Simulation summary

crystal, functional, log10 hole carrier concentration (cm-3), acceptor energy level [eV], dopant supersaturation [eV]
"4H-SiC sample with 10^20.05 aluminum impurity atoms per cubic centimeter, grown at an anion share of 0.7 and a temperature of 1600 °C", VASP (PBEsol), 19.48, 0.160, -0.0297